Calculated properties

r²SCAN+rVV10 predicts that a film of hexagonal Hf (0001) on cubic CdS (111)A has a shortest interatomic distance across the interface of 2.55 Å and an interface dipole of 1.21 eV.